At the r²SCAN level, Cu₂Au₃Zn₂ [C2/m] shows an energy above hull of 58 meV/atom, a cohesive energy of 3.10 eV/atom, a states at Fermi level of 0.25 per eV per atom, an unenhanced Sommerfeld coefficient of 4.06 mJ/(mol K²), a density of 13.28 g/cm³ and a formation energy with spin-orbit coupling of -0.106 eV/atom.
At the r²SCAN+rVV10 level, Ca₂RhB [R3m] shows an energy above hull of 69 meV/atom, a cohesive energy of 4.50 eV/atom, a states at Fermi level of 0.54 per eV per atom, an unenhanced Sommerfeld coefficient of 5.08 mJ/(mol K²) and a density of 3.60 g/cm³.